Simulation summary

tetragonal NiFe₅ (space group P4/mmm, tetragonal) (+3% uniaxial deformation along [001]) was studied in DFT-HSE06 (remark: not the ground state), where its net magnetization equals 2.63 μB/atom.